Calculated properties

compound, symmetry, method, lowest zone-center optical phonon frequency (negative if imaginary) [1/cm]
Ba2HFCl2, P-4m2, PET-MAD-S 1.6+D3(BJ) (machine-learned potential), 82.04